First-principles data

When Mg3Sc4Al in P4/mmm, #123 is calculated with DFT (PBEsol), the unit cell volume is 172.7 Å³ and the number of formula units Z is 1. We ran MACE-MPA-0 (machine-learned potential) on Y4BiP2Se in P2/m, #10 and found that its volume of the conventional unit cell (8 atoms) is 201.9 Å³. We ran HSE06 hybrid DFT on AlInN2 in Cmmm, #65 and found that its unit-cell volume is 212.9 Å³, its number of formula units Z is 4 and its volume per atom is 13.31 Å³. When VReCl6 in P312, #149 is calculated with r2SCAN+U, the unit-cell volume (Z = 1) is 198.3 Å³ and the volume per atom is 24.79 Å³. When ScTe2 in P-3m1, #164 is calculated with vdW-DF-cx, the cell volume is 85.89 Å³ and the number of formula units Z is 1. We ran MACE-MPA-0 (machine-learned potential) on CrPb in P21, #4 (remark: doubtful) and found that its conventional cell volume is 176.0 Å³ and its number of formula units Z is 4. When Ti2Sn in Pnma is calculated with r2SCAN meta-GGA, the unit-cell volume is 221.5 Å³, the number of formula units Z is 4 and the volume per atom is 18.46 Å³. We ran LDA+U on rutile TiO2 in P42/mnm and found that its unit cell volume (Z = 2) is 63.01 Å³. When Ag16Cd7SnSi8S32 in Cm, #8 is calculated with r2SCANh, the unit-cell volume is 2867 Å³ and the number of formula units Z is 2. When Sr2Ag2ZrSe4S in Cm is calculated with HSE06 hybrid DFT, the cell volume V is 498.7 Å³, the number of formula units Z is 2 and the volume per atom is 24.93 Å³. When Y3InS in Pm-3m, #221 is calculated with PET-MAD-S 1.6 (machine-learned potential), the unit-cell volume (Z = 1) is 137.7 Å³. When La4Rh4PbSi3 in I4mm, #107 is calculated with r2SCAN+SOC, the unit cell volume is 540.7 Å³ and the number of formula units Z is 2. We ran rVV10 on VZrS2Te2 in P-6m2, #187 and found that its cell volume V is 138.3 Å³ and its number of atoms in the cell is 6. We ran PET-OMAD-S (machine-learned potential) on Ge2SeTe in R-3m, #166 and found that its cell volume V (hexagonal axes) is 282.9 Å³ and its number of formula units Z is 3. When Sr2HoSbO6 in P21/c, #14 is calculated with r2SCAN meta-GGA, the unit cell volume is 279.2 Å³ and the number of formula units Z is 2. We ran r2SCAN+U on FeOF in P21/c, #14 and found that its unit cell volume is 131.6 Å³ and its number of atoms in the cell is 12.